{"formula": "Sc3NbO", "sg": "Pm-3m", "xc": "r²SCAN", "total magnetization per formula unit [Bohr magnetons]": 1.03}
{"formula": "Bi2In2S5", "sg": "P-3m1", "xc": "r2SCAN+rVV10", "total magnetization per formula unit [Bohr magnetons]": 0.00}
{"formula": "Mn3Ge", "sg": "P6_3/mmc", "xc": "PBEsol", "total magnetization per formula unit [Bohr magnetons]": 4.41}
{"formula": "Rb3IO5", "sg": "Cmcm", "xc": "r²SCAN", "total magnetization per formula unit [Bohr magnetons]": 0.00}
{"formula": "Ba2TaRuO6", "sg": "P4/mmm", "xc": "PBEsol", "remark": "another spin order may be lower", "total magnetization per formula unit [Bohr magnetons]": 0.96}
{"formula": "MnVSiO4", "sg": "Imma", "xc": "r2SCAN+U", "total magnetization per formula unit [Bohr magnetons]": 0.00}
{"formula": "Ba2CeCrO6", "sg": "I4/mmm", "xc": "r2SCAN+U", "total magnetization per formula unit [Bohr magnetons]": 0.00}
{"formula": "CdFeO2", "sg": "Pmmm", "xc": "rSCAN", "total magnetization per formula unit [Bohr magnetons]": 0.00}
{"formula": "V3Ru4Si", "sg": "R-3m", "xc": "r²SCAN", "total magnetization per formula unit [Bohr magnetons]": 1.69}
{"formula": "NbCo4Ti5", "sg": "P4/mmm", "xc": "TPSS", "total magnetization per formula unit [Bohr magnetons]": 3.31}
{"formula": "TmLa2O4I", "sg": "P4/mmm", "xc": "r²SCAN", "remark": "another spin order may be lower", "total magnetization per formula unit [Bohr magnetons]": 2.0}
{"formula": "Mg2Ti", "sg": "P-3m1", "xc": "r²SCAN", "total magnetization per formula unit [Bohr magnetons]": 0.00}
{"formula": "olivine-type Mn2SiS4", "xc": "r²SCAN", "total magnetization per formula unit [Bohr magnetons]": 0.00}
{"formula": "CuCr2O7·2H2O", "sg": "P2_1/c", "xc": "r2SCAN+rVV10", "total magnetization per formula unit [Bohr magnetons]": 1.00}
{"formula": "indium oxyiodide", "sg": "Pmmn", "xc": "r2SCAN+rVV10", "total magnetization per formula unit [Bohr magnetons]": 0.00}
{"formula": "LiNbO3-type InFeO3", "xc": "LAK", "remark": "not the ground state", "total magnetization per formula unit [Bohr magnetons]": 5.0}
{"formula": "Th2UO6", "sg": "Immm", "xc": "r²SCAN", "total magnetization per formula unit [Bohr magnetons]": 0.00}
{"formula": "MnRuCo2Pb2", "sg": "P-3m1", "xc": "PBE", "remark": "another spin order may be lower", "total magnetization per formula unit [Bohr magnetons]": 5.61}
{"formula": "Sb2F5", "sg": "P21", "xc": "r2SCAN+rVV10", "total magnetization per formula unit [Bohr magnetons]": 0.00}
{"formula": "EuRu4Sb12", "sg": "Im-3", "xc": "PBE+D3", "total magnetization per formula unit [Bohr magnetons]": 6.48}
{"formula": "Fe2O3", "sg": "I41/amd", "xc": "r2SCAN+U", "total magnetization per formula unit [Bohr magnetons]": 5.0}
{"formula": "Hf24CrSi15", "sg": "Imm2", "xc": "r²SCAN", "total magnetization per formula unit [Bohr magnetons]": 2.54}
{"formula": "Co3Pt5", "sg": "Pmm2", "xc": "optB88-vdW", "remark": "another spin order may be lower", "total magnetization per formula unit [Bohr magnetons]": 7.11}
{"formula": "BaCrHfO6", "sg": "Pc", "xc": "r²SCAN", "total magnetization per formula unit [Bohr magnetons]": 0.00}
{"formula": "Ca2FeO3", "sg": "P-3m1", "xc": "LDA", "total magnetization per formula unit [Bohr magnetons]": 4.00}
{"formula": "Fe5B2Ga", "sg": "I4/mcm", "xc": "MVS", "total magnetization per formula unit [Bohr magnetons]": 12.32}
{"formula": "Ba4CoFeN4", "sg": "P-1", "xc": "r²SCAN", "total magnetization per formula unit [Bohr magnetons]": 0.00}
{"formula": "Na2AuP", "sg": "Cmcm", "xc": "HSEsol", "total magnetization per formula unit [Bohr magnetons]": 0.00}
{"formula": "IrAu8", "sg": "I4/mmm", "xc": "r²SCAN", "total magnetization per formula unit [Bohr magnetons]": 0.00}
{"formula": "Li14Al2Si3", "sg": "R3m", "xc": "PBE", "total magnetization per formula unit [Bohr magnetons]": 0.00}
{"formula": "LuBeSi", "sg": "P6_3/mmc", "xc": "r²SCAN", "total magnetization per formula unit [Bohr magnetons]": 0.00}
{"formula": "Ag2HgGeSe4", "sg": "I-42m", "xc": "HSE06+D3", "total magnetization per formula unit [Bohr magnetons]": 0.00}